Calculated properties

## AlN (101̄0) (P6₃mc) on Fe (110) (Im3̄m)
r²SCAN+rVV10 results
remark: this method missed its lab check
out-of-plane static ε_r of the film: 7.88